Computed values

intermetallic LaScIn6 (P4/mmm, #123) by r2SCAN meta-GGA -> PDOS(E_F) of lanthanum 5d orbitals per eV per atom of La 0.56, PDOS(E_F) of lanthanum 4f orbitals per eV per atom of La 0.17, PDOS(E_F) of scandium 3d orbitals per eV per atom of Sc 0.87, PDOS(E_F) of indium 5s orbitals per eV per atom of In 0.11, PDOS(E_F) of indium 5p orbitals per eV per atom of In 0.29
Sr3Mg5Zn6 (Immm) by r2SCAN meta-GGA -> PDOS(E_F) of strontium 4d orbitals per eV per atom of Sr 0.90, PDOS(E_F) of zinc 3d orbitals per eV per atom of Zn 0.006
Ba6PdAg2N (P21/c) by r2SCAN meta-GGA -> PDOS(E_F) of barium 5d orbitals per eV per atom of Ba 0.76, PDOS(E_F) of palladium 4d orbitals per eV per atom of Pd 0.055, PDOS(E_F) of silver 4d orbitals per eV per atom of Ag 0.021, PDOS(E_F) of nitrogen 2p orbitals per eV per atom of N 0.19
intermetallic Fe4CoNi7 (P-1, #2) by r2SCAN meta-GGA -> PDOS(E_F) of iron 3d orbitals per eV per atom of Fe 0.46, PDOS(E_F) of cobalt 3d orbitals per eV per atom of Co 0.63, PDOS(E_F) of nickel 3d orbitals per eV per atom of Ni 0.52
intermetallic Sc4Co2Rh (R-3m, #166) by r2SCAN meta-GGA -> PDOS(E_F) of scandium 3d orbitals per eV per atom of Sc 0.34, PDOS(E_F) of cobalt 3d orbitals per eV per atom of Co 0.17, PDOS(E_F) of rhodium 4d orbitals per eV per atom of Rh 0.058
Co3Se4 (tricobalt tetraselenide) (C2/m, #12) by r2SCAN meta-GGA -> PDOS(E_F) of cobalt 3d orbitals per eV per atom of Co 0.16, PDOS(E_F) of selenium 4p orbitals per eV per atom of Se 0.048
intermetallic Co2Pt (Cmcm, #63) by r2SCAN meta-GGA -> PDOS(E_F) of cobalt 3d orbitals per eV per atom of Co 0.52, PDOS(E_F) of platinum 5d orbitals per eV per atom of Pt 0.27
magnesium rhodium gold boride Mg2Rh5AuB2 (P4/mbm, #127) by r2SCAN meta-GGA -> PDOS(E_F) of rhodium 4d orbitals per eV per atom of Rh 0.58, PDOS(E_F) of gold 5d orbitals per eV per atom of Au 0.24, PDOS(E_F) of boron 2p orbitals per eV per atom of B 0.14
intermetallic MgZn12 (I4/mmm, #139) by r2SCAN meta-GGA -> PDOS(E_F) of zinc 3d orbitals per eV per atom of Zn 0.007
YAgAl4Ge2 (R-3m) by r2SCAN meta-GGA -> PDOS(E_F) of yttrium 4d orbitals per eV per atom of Y 0.46, PDOS(E_F) of silver 4d orbitals per eV per atom of Ag 0.019, PDOS(E_F) of aluminum 3p orbitals per eV per atom of Al 0.11, PDOS(E_F) of germanium 4s orbitals per eV per atom of Ge 0.013, PDOS(E_F) of germanium 4p orbitals per eV per atom of Ge 0.11
Y4GeSbSe2 (P2/m) by r2SCAN+rVV10 -> PDOS(E_F) of yttrium 4d orbitals per eV per atom of Y 0.36, PDOS(E_F) of germanium 4s orbitals per eV per atom of Ge 0.002, PDOS(E_F) of germanium 4p orbitals per eV per atom of Ge 0.090, PDOS(E_F) of antimony 5s orbitals per eV per atom of Sb 0.002, PDOS(E_F) of antimony 5p orbitals per eV per atom of Sb 0.077, PDOS(E_F) of selenium 4p orbitals per eV per atom of Se 0.048
intermetallic Zr6Fe2Ga (Immm, #71) by r2SCAN meta-GGA -> PDOS(E_F) of zirconium 4d orbitals per eV per atom of Zr 0.88, PDOS(E_F) of iron 3d orbitals per eV per atom of Fe 0.66, PDOS(E_F) of gallium 4s orbitals per eV per atom of Ga 0.041, PDOS(E_F) of gallium 4p orbitals per eV per atom of Ga 0.26
intermetallic Y2InGa3 (Fmmm, #69) by r2SCAN meta-GGA -> PDOS(E_F) of yttrium 4d orbitals per eV per atom of Y 0.76, PDOS(E_F) of indium 5s orbitals per eV per atom of In 0.014, PDOS(E_F) of indium 5p orbitals per eV per atom of In 0.18, PDOS(E_F) of gallium 4s orbitals per eV per atom of Ga 0.014, PDOS(E_F) of gallium 4p orbitals per eV per atom of Ga 0.18
Sr2IO6 (P4/mnc, #128) by r2SCAN meta-GGA -> PDOS(E_F) of strontium 4d orbitals per eV per atom of Sr 0.008, PDOS(E_F) of iodine 5p orbitals per eV per atom of I 0.00, PDOS(E_F) of oxygen 2p orbitals per eV per atom of O 0.17
intermetallic Ca3Rh2Bi3 (Cmcm, #63) by r2SCAN+rVV10 -> PDOS(E_F) of calcium 3d orbitals per eV per atom of Ca 0.28, PDOS(E_F) of rhodium 4d orbitals per eV per atom of Rh 0.67, PDOS(E_F) of bismuth 6s orbitals per eV per atom of Bi 0.026, PDOS(E_F) of bismuth 6p orbitals per eV per atom of Bi 0.39
HfZr2TiCu2 (P4mm) by r2SCAN meta-GGA -> PDOS(E_F) of hafnium 5d orbitals per eV per atom of Hf 0.38, PDOS(E_F) of zirconium 4d orbitals per eV per atom of Zr 0.60, PDOS(E_F) of titanium 3d orbitals per eV per atom of Ti 0.62, PDOS(E_F) of copper 3d orbitals per eV per atom of Cu 0.069